At the the study of adsorption in HSE06+D4 (starting from r²SCAN's structures) level, the (11$\bar{2}$0) yttrium indium oxide surface (space group P6$_3$cm, No. 185) shows a F adsorption energy (HSE06+D4) of 1.031 eV.